First-principles data

Q: What does r2SCAN give for NaGaWO5 (C2/c)?
A: The field gradient Vzz (Na) is 1.17 ×10²¹ V/m², the field gradient's asymmetry (Na) is 0.14, the quadrupole coupling size (Na) is 2.94 MHz, the highest NQR line (Na) is 1.48 MHz, the field gradient Vzz (Ga) is -1.98 ×10²¹ V/m² and the field gradient's asymmetry (Ga) is 0.85.

Q: What does r2SCAN give for Sc$_2$Ru$_2$C$_3$ (C2/m, monoclinic)?
A: The field gradient Vzz (Sc) is 1.93 ×10²¹ V/m², the field gradient's asymmetry (Sc) is 0.32, the quadrupole coupling size (Sc) is 10.3 MHz, the highest NQR line (Sc) is 2.18 MHz, the field gradient Vzz (Ru) is -5.74 ×10²¹ V/m² and the field gradient's asymmetry (Ru) is 0.87.

Task: estimate the r2SCAN result for La$_2$Co$_9$Al (Cmmm, orthorhombic).
Answer: field gradient Vzz (La) 10.3 ×10²¹ V/m², field gradient's asymmetry (La) 0.83, quadrupole coupling size (La) 51.3 MHz, highest NQR line (La) 10.2 MHz, field gradient Vzz (Al) -2.21 ×10²¹ V/m² and field gradient's asymmetry (Al) 0.27

Task: estimate the r2SCAN result for FePd$_9$Sn$_2$ (P4/mmm, tetragonal).
Answer: field gradient Vzz (Fe) 0.92 ×10²¹ V/m² and field gradient's asymmetry (Fe) 0.00

Task: estimate the r2SCAN result for YPd4CuSn2 (R-3m).
Answer: field gradient Vzz (Y) -2.99 ×10²¹ V/m², field gradient's asymmetry (Y) 0.00, field gradient Vzz (Cu) -0.24 ×10²¹ V/m², field gradient's asymmetry (Cu) 0.00, quadrupole coupling size (Cu) 1.26 MHz and highest NQR line (Cu) 0.629 MHz

Q: What does r2SCAN+rVV10 give for Rb$_3$SnSb$_3$ (Cm, monoclinic)?
A: The field gradient Vzz (Sn) is -15.5 ×10²¹ V/m² and the field gradient's asymmetry (Sn) is 0.35.

Q: What does r2SCAN+rVV10 give for CsYHgSe$_3$ (Cmcm, orthorhombic)?
A: The field gradient Vzz (Cs) is 5.68 ×10²¹ V/m², the field gradient's asymmetry (Cs) is 0.05, the quadrupole coupling size (Cs) is 0.471 MHz, the highest NQR line (Cs) is 0.101 MHz, the field gradient Vzz (Y) is 3.83 ×10²¹ V/m² and the field gradient's asymmetry (Y) is 0.13.

Task: estimate the r2SCAN result for Ti6SiAs2 (P-62m).
Answer: field gradient Vzz (Si) -2.50 ×10²¹ V/m², field gradient's asymmetry (Si) 0.00, field gradient Vzz (As) 3.03 ×10²¹ V/m², field gradient's asymmetry (As) 0.00, quadrupole coupling size (As) 22.8 MHz and highest NQR line (As) 11.4 MHz

Task: estimate the r2SCAN result for Cs2KHfOF5 (I4mm).
Answer: field gradient Vzz (Cs) -5.09 ×10²¹ V/m², field gradient's asymmetry (Cs) 0.86, quadrupole coupling size (Cs) 0.422 MHz, highest NQR line (Cs) 0.083 MHz, field gradient Vzz (K) -1.28 ×10²¹ V/m² and field gradient's asymmetry (K) 0.00

Q: What does r2SCAN give for Zr$_3$SiN (Cmcm, orthorhombic)?
A: The field gradient Vzz (Si) is -0.90 ×10²¹ V/m², the field gradient's asymmetry (Si) is 0.04, the field gradient Vzz (N) is -1.25 ×10²¹ V/m², the field gradient's asymmetry (N) is 0.89, the quadrupole coupling size (N) is 0.619 MHz and the highest NQR line (N) is 0.603 MHz.

Q: What does r2SCAN give for RuRhIn2 (P4/mmm)?
A: The field gradient Vzz (Ru) is -3.30 ×10²¹ V/m², the field gradient's asymmetry (Ru) is 0.00, the quadrupole coupling size (Ru) is 36.7 MHz, the highest NQR line (Ru) is 11.0 MHz, the field gradient Vzz (Rh) is 2.02 ×10²¹ V/m² and the field gradient's asymmetry (Rh) is 0.00.

Q: What does r2SCAN give for AgMnOS (P4/nmm, tetragonal)?
A: The field gradient Vzz (O) is -2.13 ×10²¹ V/m², the field gradient's asymmetry (O) is 0.00, the quadrupole coupling size (O) is 1.32 MHz, the highest NQR line (O) is 0.396 MHz, the field gradient Vzz (S) is -6.50 ×10²¹ V/m² and the field gradient's asymmetry (S) is 0.00.